First-principles data

At the DFT-HSE06 level, Mo 3d5/2 in Zn2Mo3O8 in P63mc shows a core-electron binding energy (CEBE) measured from the VB top of 227.87 eV.
According to r2SCAN+rVV10, Tl9ThTe6 in I4/m has an atomic volume of 33 Å^3/atom.